Computed values

When Hf2Te5 (P2_1/m) is calculated with r²SCAN+rVV10, the volume of the unit cell is 852.6 Å³ and the number of atoms in the cell is 28. We ran PET-OMat-S (machine-learned potential) on Mn3Ir13 (Amm2) (remark: not the ground state) and found that its volume of the unit cell is 453.3 Å³ and its number of atoms in the cell is 32. When YbCd6 (I23) is calculated with r²SCAN+D4, the volume of the unit cell is 3738 Å³ and the number of atoms in the cell is 168. When HfTa3Si4 (Pmm2) is calculated with LDA, the volume of the unit cell is 126.2 Å³ and the number of formula units Z is 1. When Ga2AlAs2P (P3m1) is calculated with PET-OMAD-S (machine-learned potential), the volume of the unit cell is 262.8 Å³, the number of atoms in the cell is 12 and the volume per atom is 21.90 Å³. When In3BN2Sb2 (Pm) is calculated with LDA, the volume of the unit cell is 161.4 Å³ and the number of atoms in the cell is 8. When PbZnSeTe (P3m1) is calculated with revTPSS, the volume of the unit cell is 127.8 Å³, the number of formula units Z is 1 and the volume per atom is 31.96 Å³. We ran r2SCAN on KPt5(CN)11 (C2) and found that its volume of the unit cell (56 atoms) is 1052 Å³. When Zr3Pt2 (P-3m1) is calculated with r2SCAN, the volume of the unit cell (5 atoms) is 108.2 Å³. When MoPdPt (Cmmm) is calculated with HSE06, the volume of the unit cell is 178.6 Å³, the number of atoms in the cell is 12 and the volume per atom is 14.88 Å³. When Y8C2BiPb3 (Amm2) is calculated with PET-OMat-S (machine-learned potential), the volume of the unit cell is 748.3 Å³, the number of atoms in the cell is 28 and the volume per atom is 26.73 Å³. We ran r2SCAN on Nb3Mo2Ge3C (P6_3/mcm) and found that its volume of the unit cell (18 atoms) is 264.4 Å³. We ran r²SCANh on NiIn14Ge6S28 (P-1) and found that its volume of the unit cell is 1108 Å³, its number of formula units Z is 1 and its volume per atom is 22.61 Å³. When ZrWTi2N4 (P-3m1) is calculated with SevenNet-l3i5 (machine-learned potential), the volume of the unit cell (Z = 1) is 86.77 Å³ and the volume per atom is 10.85 Å³. When Ba2ScZrO6 (Fm-3m) is calculated with SevenNet-l3i5 (machine-learned potential), the volume of the unit cell is 607.5 Å³ and the number of atoms in the cell is 40. We ran r²SCAN+D4 on 2H-WS2 (P63/mmc) and found that its volume of the unit cell (6 atoms) is 109.3 Å³.